Crystal; Symmetry; Functional; Result
chalcopyrite copper indium diselenide; -; r2SCAN; cell volume V (16 atoms) 393.2 Å³
V2Cu; P-3m1; PBEsol; cell volume V (6 atoms) 75.30 Å³
PtTa2S3Se3; P3m1; rVV10; "cell volume V 193.7 Å³; number of formula units Z 1; volume per atom 21.53 Å³"
LuTaO4; Cmmm; r2SCAN; "cell volume V 154.5 Å³; number of formula units Z 2"